{"formula": "RbSmSe2 (rubidium samarium selenide)", "sg": "R-3m", "case": "electrons in the conduction band", "xc": "r²SCAN with spin–orbit coupling", "thermopower S with 1e+18 carriers/cm³ at 600 K [μV K⁻¹]": -623, "thermopower S with 1e+19 carriers/cm³ at 600 K [μV K⁻¹]": -425, "thermopower S with 1e+20 carriers/cm³ at 600 K [μV K⁻¹]": -234, "thermopower S with 1e+21 carriers/cm³ at 600 K [μV K⁻¹]": -83}
{"formula": "MgSb4Se7", "sg": "C2/m", "case": "p-type carriers", "xc": "HSE06 with spin–orbit coupling", "thermopower S with 1e+18 carriers/cm³ at 600 K [μV K⁻¹]": 606, "thermopower S with 1e+19 carriers/cm³ at 600 K [μV K⁻¹]": 432, "thermopower S with 1e+20 carriers/cm³ at 600 K [μV K⁻¹]": 257, "thermopower S with 1e+21 carriers/cm³ at 600 K [μV K⁻¹]": 95}
{"formula": "ordered Hg0.5Cd0.5Se", "sg": "Pmn2_1", "case": "electrons in the conduction band", "xc": "HSE06 with spin–orbit coupling", "thermopower S with 1e+18 carriers/cm³ at 600 K [μV K⁻¹]": -238, "thermopower S with 1e+19 carriers/cm³ at 600 K [μV K⁻¹]": -94}
{"formula": "Ba2LaNbO6", "sg": "C2/m", "case": "holes", "xc": "r²SCAN with spin–orbit coupling", "thermopower S with 1e+18 carriers/cm³ at 600 K [μV K⁻¹]": 828, "thermopower S with 1e+19 carriers/cm³ at 600 K [μV K⁻¹]": 630, "thermopower S with 1e+20 carriers/cm³ at 600 K [μV K⁻¹]": 432, "thermopower S with 1e+21 carriers/cm³ at 600 K [μV K⁻¹]": 236}
{"formula": "Pt2S3 (platinum sesquisulfide)", "sg": "R-3m", "case": "electrons in the conduction band", "xc": "HSE06 with spin–orbit coupling", "thermopower S with 1e+18 carriers/cm³ at 600 K [μV K⁻¹]": 10, "thermopower S with 1e+19 carriers/cm³ at 600 K [μV K⁻¹]": 10, "thermopower S with 1e+20 carriers/cm³ at 600 K [μV K⁻¹]": 10, "thermopower S with 1e+21 carriers/cm³ at 600 K [μV K⁻¹]": 12}
{"formula": "NaYMgWO6", "sg": "P21", "case": "holes", "xc": "HSE06 with spin–orbit coupling", "remark": "The holes are so heavy that they may hop rather than move in bands, which the calculation assumes", "thermopower S with 1e+18 carriers/cm³ at 600 K [μV K⁻¹]": 815, "thermopower S with 1e+19 carriers/cm³ at 600 K [μV K⁻¹]": 616, "thermopower S with 1e+20 carriers/cm³ at 600 K [μV K⁻¹]": 418, "thermopower S with 1e+21 carriers/cm³ at 600 K [μV K⁻¹]": 224}
{"formula": "tetragonal potassium hexafluoroantimonate", "sg": "P4_2/mcm", "case": "electrons in the conduction band", "xc": "HSE06 with spin–orbit coupling", "thermopower S with 1e+18 carriers/cm³ at 600 K [μV K⁻¹]": -563, "thermopower S with 1e+19 carriers/cm³ at 600 K [μV K⁻¹]": -366, "thermopower S with 1e+20 carriers/cm³ at 600 K [μV K⁻¹]": -180, "thermopower S with 1e+21 carriers/cm³ at 600 K [μV K⁻¹]": -49}
{"formula": "BaScF5", "sg": "C2/c", "case": "holes", "xc": "HSE06 with spin–orbit coupling", "remark": "The holes are so heavy that they may hop rather than move in bands, which the calculation assumes", "thermopower S with 1e+18 carriers/cm³ at 600 K [μV K⁻¹]": 874, "thermopower S with 1e+19 carriers/cm³ at 600 K [μV K⁻¹]": 675, "thermopower S with 1e+20 carriers/cm³ at 600 K [μV K⁻¹]": 477, "thermopower S with 1e+21 carriers/cm³ at 600 K [μV K⁻¹]": 280}